Calculated properties

1. CaLi2GeO4 (I-42m, No. 121), Na_Ca: r2SCAN with HSE06 band edges (remark: further charges may be stable) 300 K emission peak width (FWHM) for capture of a CBM electron by the 0 charge state 0.70 eV